At the HSE06 hybrid DFT level, Cl on the S site (Cl_S) in a sheet of O6 S2 Sr1 (dopant: Cl, 7.14%) shows a thickness t measured between outermost atomic centres of 3.643 Å, an average distance from the impurity site to the 3 nearest atoms of 1.473 Å and a per-atom area change ΔA/A_0 of -1.284 %.